DFT results

formula  space group  system  functional  remark  result
Ti3P-type Nb3Si  P42/n  dilute Ba solute  r2SCAN  it replaces Nb; with a chemical potential of 0.0 eV for the replaced atom  E_sol relative to the pure solute element 4.88 eV
Ti5NiSb3  P63/mcm  dilute Pt dopant  r2SCAN  it replaces Ni; with a chemical potential of -0.71 eV for the replaced atom  E_sol relative to the pure solute element -1.48 eV
Cu2GeS3 (copper germanium sulphide)  Imm2  dilute Co dopant  r2SCAN  it replaces Ge; with a chemical potential of 0.0 eV for the replaced atom  E_sol relative to the pure solute element -0.25 eV
rutile-type ruthenium oxide  -  dilute substitutional barium on the ruthenium site  r2SCAN  with a chemical potential of -1.38 eV for the replaced atom  E_sol relative to the pure solute element -1.82 eV
B27-titanium monoboride  -  dilute Ag dopant  r2SCAN  it replaces Ti; with a chemical potential of -0.19 eV for the replaced atom  E_sol relative to the pure solute element 3.03 eV
LaRh2Ge2  I4/mmm  dilute Mn solute  r2SCAN  it replaces Rh; with a chemical potential of -1.11 eV for the replaced atom  E_sol relative to the pure solute element -0.14 eV
alpha-Zr  P63/mmc  dilute Ag solute  r2SCAN  it replaces Zr  E_sol relative to the pure solute element 0.23 eV; solution energy E_sol at solute saturation 0.52 eV; volume change -8.0 Å³ per solute atom; strongest solute–vacancy binding energy among neighboring sites 0.11 eV
L12 FeNi3  Pm-3m  dilute Cu solute  r2SCAN  it replaces Fe; with a chemical potential of -0.51 eV for the replaced atom  E_sol relative to the pure solute element -0.01 eV
Mo2C (molybdenum hemicarbide)  P-31m  dilute W dopant  r2SCAN  it replaces Mo; with a chemical potential of -0.02 eV for the replaced atom  E_sol relative to the pure solute element 0.11 eV
YSi2 (yttrium disilicide)  P6/mmm  dilute P dopant  r2SCAN  it replaces Si; with a chemical potential of 0.0 eV for the replaced atom  E_sol relative to the pure solute element -0.35 eV
graphite (carbon)  P63/mmc  dilute Co dopant  r2SCAN+rVV10  it replaces C  E_sol relative to the pure solute element 4.91 eV; solution energy E_sol at solute saturation 4.91 eV; volume change 3.3 Å³ per solute atom; solute magnetic moment 0.2 Bohr magnetons
Pt2Te3  R-3m  dilute Al dopant  r2SCAN+rVV10  it replaces Te; with a chemical potential of -0.52 eV for the replaced atom  E_sol relative to the pure solute element -0.48 eV
Ti5Si3 (pentatitanium trisilicide)  P63/mcm  dilute Ge dopant  r2SCAN  it replaces Si; with a chemical potential of -2.13 eV for the replaced atom  E_sol relative to the pure solute element -1.98 eV